When In4GaP2As3 [#160] is calculated with PBEsol, the cell volume V (hexagonal axes) is 780.1 Å³ and the number of atoms in the cell is 30.
We ran HSE06 on Mg7S5Se2 [#166] and found that its unit cell volume (hexagonal axes) is 766.3 Å³ and its number of atoms in the cell is 42.